DFT results

| Crystal | Symmetry | System | Theory | Calculated band gap energy at the crystal face [eV] |
|---|---|---|---|---|
| Zn2P2S6 | C2/m | (001) surface, ending in 3 S over P | r²SCAN+rVV10 | 2.51 |
| La2HfO5 | Pnma | (001) facet, top layer O, then La | r²SCAN | 3.68 |
| Ba2SnS3F2 | Pnma | (011) facet, top layer Ba, then S | r²SCAN | 2.79 |
| Mg2ZnSeS2 | Cmc2_1 | (010) facet, top layer Mg2ZnSeS2, then Mg2ZnSeS2 | r²SCAN | 3.19 |
| BaSnGeO5 | C2/c | (100) facet, top layer O, then O and BaSnGeO | r²SCAN | 2.67 |
| Ba2H3I | P-3m1 | (10-11) facet, top layer a half layer of H, then H and Ba2I | r²SCAN | 2.75 |
| Sr3In2O6 | I4/mmm | (101) facet, top layer InO, then O | r²SCAN | 1.31 |
| Li8SiO6 | P63cm | (10-10) surface, ending in Li over LiO | r²SCAN | 3.97 |
| Ag2Pd(SO4)2 | P-1 | (001) surface, ending in O over AgO | r²SCAN | 1.73 |
| BaTe2F10 | C2/c | (100) facet, top layer F, then F and Te | r²SCAN+rVV10 | 5.60 |
| TlFe2Se2 | Cmcm | (110) facet, top layer Se, then Tl | r²SCAN | 0.00 |
| silicon dioxide | P6_222 | (11-22) facet, top layer O, then Si | r²SCAN | 1.72 |
| AgCdInSe3 | Cm | (010) surface, ending in AgCdInSe3 over AgCdInSe3 | r²SCAN+rVV10 | 0.18 |
| AgZnNiF6 | C2/c | (011) facet, top layer F, then 2 F | r²SCAN+U | 0.46 |
| In3AlAs4 | P-43m | (210) facet, top layer a half layer of In, then As | r²SCAN+rVV10 | 0.75 |
| zircon-type lutetium orthoarsenate | - | (101) facet, top layer Lu, then 2 O | r²SCAN | 4.26 |